Simulation summary

Calculations on BaCoNiGe2 (I-4m2) with r2SCAN yield a net magnetic moment of 0.00 μB/formula unit.

Calculations on CoF3 (Ibam) with HSE06 yield a net magnetisation per formula unit of 0.00 μ_B.

Calculations on Zn3In2S6 (P3m1) with PBE yield a total spin moment of 0.00 μB per formula unit.

Calculations on Pt3Co2 (Cmmm) with r2SCAN (remark: another spin order may be lower) yield a total magnetic moment per formula unit of 5.29 μB.

Calculations on beta-Cu2HgI4 (I-42m) with PBE yield a magnetic moment of 0.00 μB/formula unit.

Calculations on HfTi2O6 (Fddd) with r²SCAN+rVV10 yield a total magnetic moment of 0.00 μB per formula unit.

Calculations on CoSn2Si2 (P1) with r2SCAN yield a magnetic moment per formula unit of 0.00 μB.

With r²SCAN+rVV10, we obtain for Tl2CuF4 (Cmce) (remark: the magnetic order is undecided) a total magnetic moment of 1.00 μB/formula unit.